Simulation summary

Q: What does r2SCAN give for Bi in place of Si at the interface of C49-TiSi2(010) on Si(001) (1.69×10¹⁴ per cm²) (remark: the contact is strongly strained; the reference site may not be converged; a lone dopant may differ; an idealized interface; this method failed its lab check)?
A: The ΔE_partition (Si → C49-TiSi2) is 1.68 eV.